1. Cd2LaY (Fm-3m, no. 225): DFT (PBEsol) bulk modulus 55 GPa
2. Bi2OSe2 (P4/nmm, no. 129), (100) facet, Bi2OSe2-terminated, with Bi2OSe2 beneath, from the bulk band edges: r²SCAN+rVV10 surface electron affinity 4.2 eV
3. Li2CeYF8 (I-4): r²SCAN+U distance to the next conduction band of its spin 0.01 eV, distance to the conduction bottom of the other spin 0.87 eV, hole density of states mass 39 m_e, effective density of valence states at 300 K 6.2e+21 per cm³
4. CuGaMg2Se4 (I-42m, no. 121): HISS+SOC calculated smallest direct gap 2.621 eV